Computed values

PuHgBi2 (No. 123) by r2SCAN meta-GGA -> magnetic moment 0.00 μB/formula unit
Co3Al (No. 59) by DFT (PBEsol) -> magnetic moment 3.59 μB/formula unit